Computed values

With DFT (r2SCAN), we obtain for K3O4Cl (I4/mmm) a volume of the unit cell (Z = 2) of 331.5 Å³ and a volume per atom of 20.72 Å³. Calculations on In3Cs2 (I4/mmm) with DFT (PBEsol) yield a cell volume of 782.4 Å³ and a number of atoms in the cell of 20. Calculations on Ir2CoFe (I-4m2) with DFT (r2SCAN) yield a volume of the conventional unit cell (Z = 2) of 103.2 Å³ and a volume per atom of 12.90 Å³. Calculations on Al3P3N8 (P-6) with SevenNet-l3i5 (machine-learned potential) yield a cell volume (Z = 1) of 153.0 Å³. Calculations on TaU2 (I4/mmm) with DFT (PBEsol) yield a unit cell volume of 115.4 Å³ and a number of atoms in the cell of 6. With DFT (PBEsol), we obtain for Al2Ta3HfC2 (P3m1) a unit cell volume (Z = 1) of 116.5 Å³. With DFT (LDA), we obtain for Co2NbTaGe2 (P-4m2) a unit-cell volume of 87.75 Å³ and a number of formula units Z of 1. With r2SCAN+rVV10, we obtain for Ba2InSbS5 (Pnma) a unit cell volume (Z = 4) of 1005 Å³ and a volume per atom of 27.93 Å³. With BLYP, we obtain for BaCdCu (P-6m2) a unit cell volume (Z = 1) of 90.96 Å³. With AM05, we obtain for InAlN2 (P3m1) a cell volume V of 52.16 Å³, a number of formula units Z of 1 and a volume per atom of 13.04 Å³. With DFT (r2SCAN), we obtain for Hf6C3N (C2) a volume of the unit cell (Z = 2) of 294.0 Å³. Calculations on Hg2SrRb3Cl9 (P-3m1) with r2SCAN+rVV10 yield a conventional cell volume of 465.0 Å³, a number of atoms in the cell of 15 and a volume per atom of 31.00 Å³. Calculations on Zn2Fe2OTe3 (C222) with DFT (PBEsol) yield a unit cell volume (16 atoms) of 337.6 Å³. Calculations on W2ON2 (R3m) with r2SCAN+rVV10 yield a cell volume V (hexagonal axes, 15 atoms) of 163.5 Å³. Calculations on Y2Sc2ZrP3 (Cmcm) with r2SCAN+rVV10 yield a volume of the unit cell of 622.1 Å³ and a number of formula units Z of 4. With DFT (PBE), we obtain for CdMgSSe (P3m1) a cell volume V (4 atoms) of 105.4 Å³.